Formula & System & Theory & Remark & Result \\
\hline
amorphous sodium-silicon-oxygen (22.2 at.% Na, 22.2 at.% Si and 55.6 at.% O) & cerium on the silicon site (Ce_Si) & HSE06 & this method failed its lab check; a learned potential made the glass; HSE06 spreads holes too much in silica; the carrier often lies away from the defect & site-to-site standard deviation of the ε(+1/0) transition level relative to the valence band maximum 0.42 eV \\
amorphous yttrium-oxygen (40 at.% Y and 60 at.% O) & tantalum on the yttrium site (Ta_Y) & HSE06 & this method failed its lab check; a learned potential made the glass & site-to-site standard deviation of the ε(+2/+1) transition level relative to the valence band maximum 0.19 eV \\